crystal  space group  case  functional  result
AuSnBi  R-3m, No. 166  -  r2SCAN+D3(BJ)  density ρ 10.83 g cm⁻³; ⟨d_NN⟩ 2.858 Å; a 4.589 Å; mean distance d_avg of the 7 nearest atoms from the Au site 2.903 Å
CdSb2  P21/c  -  r2SCAN+rVV10  density ρ 5.58 g cm⁻³; formation energy with respect to competing phases 30 meV per atom; crystal binding energy relative to isolated atoms 2.31 eV/atom
Nb2Ni2Si3  Cmcm, No. 63  -  DFT-r2SCAN  density ρ 6.78 g cm⁻³; formation energy with respect to competing phases 156 meV per atom; crystal binding energy relative to isolated atoms 5.69 eV/atom; density of states at the Fermi level 0.56 per eV per atom
TaSeS  R-3m, No. 166  2 + 2 superlattice  r2SCAN+D3(BJ)  density ρ 7.671 g cm⁻³; ⟨d_NN⟩ 2.529 Å; a 3.423 Å; c-axis length 37.38 Å; average distance from Se to its 3 nearest neighbors 2.580 Å; average distance from S to its 3 nearest neighbors 2.477 Å